First-principles data

Formula  Space group  Method  Result
Li2Ca2Si5O13  P-1  r2SCAN with spin–orbit coupling  SOC-induced valence-band spin splitting 0.00 meV; linear spin-splitting coefficient for holes 0.00 eV Å; CB spin splitting 0.00 meV; SOC-induced spin-splitting parameter α (conduction band) 0.00 eV Å
SnSbS2Cl  P2_1/m  r2SCAN with spin–orbit coupling  SOC-induced valence-band spin splitting 0.00 meV; linear spin-splitting coefficient for holes 0.00 eV Å; CB spin splitting 0.00 meV; SOC-induced spin-splitting parameter α (conduction band) 0.00 eV Å
NaLiZnF4  Cmcm  r2SCAN with spin–orbit coupling  SOC-induced valence-band spin splitting 0.00 meV; linear spin-splitting coefficient for holes 0.00 eV Å; CB spin splitting 0.00 meV; SOC-induced spin-splitting parameter α (conduction band) 0.00 eV Å
YF3  P63cm  r2SCAN with spin–orbit coupling  SOC-induced valence-band spin splitting 0.00 meV; CB spin splitting 39 meV; SOC-induced spin-splitting parameter α (conduction band) 0.05 eV Å